Computed values

anisotropic Eliashberg theory in PBEsol run on hexagonal Y₂ReRu₃ in #194 finished: superconducting transition temperature from anisotropic Eliashberg theory = 7.9 K
anisotropic Eliashberg theory in PBEsol run on beta-NbH finished: superconducting transition temperature from anisotropic Eliashberg theory = 0.0 K
anisotropic Eliashberg theory in PBEsol run on MoReAl2Ge2 in P4mm finished: superconducting transition temperature from anisotropic Eliashberg theory = 0.0 K
anisotropic Eliashberg theory in PBEsol run on rhombohedral LiBaSrPt₃ in #160 finished: superconducting transition temperature from anisotropic Eliashberg theory = 0.5 K
anisotropic Eliashberg theory in PBEsol run on RaPd2Cd2 in I4/mmm finished: superconducting transition temperature from anisotropic Eliashberg theory = 0.0 K
anisotropic Eliashberg theory in PBEsol run on CsCl-type LuZn finished: superconducting transition temperature from anisotropic Eliashberg theory = 0.6 K
anisotropic Eliashberg theory in PBEsol run on tetragonal PtCd₃ in #139 finished: superconducting transition temperature from anisotropic Eliashberg theory = 0.0 K
anisotropic Eliashberg theory in PBEsol run on cubic LiMgPtSb in #216 finished: superconducting transition temperature from anisotropic Eliashberg theory = 0.0 K